First-principles data

| crystal | symmetry | system | method | remark | result |
|---|---|---|---|---|---|
| Ba3Lu4O9 | R32 | +1.8% [11-20]/[1-100] shear strain | GGA-PBEsol | - | lowest optical phonon at the zone centre (negative if imaginary) 17.81 cm⁻¹; mean electronic relative permittivity 4.421; long-wavelength refractive index (mean over directions) 2.103 |
| Mo3Tc2Si3 | Ibam | - | r²SCAN | - | density 8.52 g/cm³; energy above competing phases 32 meV/atom; cohesive energy 5.82 eV/atom; states at Fermi level 0.80 per eV per atom |
| BeSnSb2 | I-42d | (101) surface, ending in Sn over Sb, from the bulk band edges | HSE | - | surface electron affinity 3.98 eV |
| Ag2CdSiS4 | I-42m | - | r²SCAN | signs depend on the cell's orientation | piezoelectric strain coefficient (d14) -17.1 pC/N; piezoelectric strain coefficient (d36) -10.5 pC/N |